{"compound": "La3GaCrS7", "space_group": "P63, hexagonal", "method": "DFT-r2SCAN", "E above hull [meV per atom]": 0.0, "cohesive energy per atom [eV per atom]": 5.16, "density ρ [g/cm3]": 4.60}
{"compound": "In2SSeTe", "system": "Se_Te[0] in a sheet, 35-atom simulation cell, with respect to the elemental phases", "method": "DFT-PBEsol", "formation energy E_f [eV]": -0.68}
{"compound": "TiCr2AlC2", "space_group": "P63/mmc, hexagonal", "system": "at 20 GPa", "method": "DFT-PBEsol", "average DOS within approximately ±0.4 eV of the Fermi level [states/eV per atom]": 0.648, "largest on-site spin moment [μB]": 0.000}
{"compound": "Zr4Ru7Si6", "space_group": "Im-3m, cubic", "method": "DFT-r2SCAN", "Zr 4d partial density of states at the Fermi level per eV per Zr atom": 0.39, "Ru 4d partial density of states at the Fermi level per eV per Ru atom": 0.67, "Si 3p partial density of states at the Fermi level per eV per Si atom": 0.25}
{"compound": "LuRh0.25V0.75O3", "space_group": "Pnma, orthorhombic", "system": "random solid solution", "method": "DFT-HSE06", "calculated electronic band gap [eV]": 2.51}
{"compound": "Sr2CaBr6", "space_group": "C2/m", "system": "+0.75% uniaxial strain along [001]", "method": "PET-OMAD-S+D3(BJ) (machine-learned potential)", "strain energy [meV per atom]": 0.177, "tension-positive uniaxial stress [GPa]": 0.245}
{"compound": "Ca3Ta3NbN8", "space_group": "R-3m, rhombohedral", "method": "DFT-r2SCAN", "ε_2^inter(0.5 eV)": 19, "ε_2^inter(0.75 eV)": 7.1, "ε_2^inter(1 eV)": 1.3, "ε_2^inter(1.25 eV)": 0.46, "ε_2^inter(1.5 eV)": 0.31, "ε_2^inter(2 eV)": 0.73}
{"compound": "Fe3C", "space_group": "P6322", "method": "DFT-r2SCAN", "CIELAB lightness": 78, "CIE a*": 0.00, "CIELAB yellow-blue coordinate b*": 0.00, "CIELAB chroma": 0.00}
{"compound": "R-3m NaInS2(10-14) with an I41/amd YSi2(001) overlayer", "method": "r2SCAN+rVV10", "remark": "this method failed a lab check: work of separation", "ideal work of separation [J/m2]": 0.60}
{"compound": "Ba4AgInO", "space_group": "Cmcm, orthorhombic", "method": "DFT-r2SCAN", "bare plasma frequency ω_pl [eV]": 2.13, "rms Fermi velocity ⟨v_F²⟩^(1/2) [×10⁵ m/s]": 2.86, "product of electrical resistivity ρ and carrier mean free path λ [×10⁻¹⁶ Ω m²]": 35.2, "ħω_p,min [eV]": 1.54, "max. plasma freq. [eV]": 2.68, "product of bulk resistivity and mean free path (ρ_0λ) along the optimal axis [×10⁻¹⁶ Ω m²]": 23.5}
{"compound": "Sr3Pd3Sn", "space_group": "Cmcm", "method": "DFT-r2SCAN", "ρλ product along the least favorable axis [×10⁻¹⁶ Ω m²]": 67.0}
{"compound": "PtCrTaO6", "space_group": "P42nm, tetragonal", "method": "r2SCAN+U shifted to the HSE06 gap", "calculated energy difference ΔE (absorption onset minus band gap) [eV]": 0.63, "direct-transition absorption onset at α = 10 × 10⁴ cm⁻¹ [eV]": 3.74, "direct contribution to the absorption coefficient at 589 nm [per μm]": 0.00, "limiting efficiency of a 0.5-micrometre-thick solar cell based on the direct absorption spectrum [%]": 3.7}